Calculated properties

## Ca2Pd6Ga [C2/m]
DFT-r2SCAN results
shortest Pd nearest-neighbour distance: 2.459 angstrom
longest Pd bond length in the first coordination shell: 3.204 angstrom